DFT results

In2Ag2Pd2ZrHf (P-4m2, No. 115) by DFT (r2SCAN) -> electric field gradient (EFG) V_zz at hafnium nuclei 2.57 ×10²¹ V/m², (V_xx − V_yy)/V_zz at the Hf site 0.00, modulus of the hafnium nuclear quadrupole coupling e²Qq/h 209 MHz, highest NQR transition frequency for Hf 44.9 MHz, electric field gradient (EFG) V_zz at zirconium nuclei 0.10 ×10²¹ V/m², (V_xx − V_yy)/V_zz at the Zr site 0.00
Al3Nb2Hf4C3 (C2/c, No. 15) by DFT (r2SCAN) -> electric field gradient (EFG) V_zz at niobium nuclei 3.79 ×10²¹ V/m², (V_xx − V_yy)/V_zz at the Nb site 0.32, modulus of the niobium nuclear quadrupole coupling e²Qq/h 29.3 MHz, highest NQR transition frequency for Nb 4.85 MHz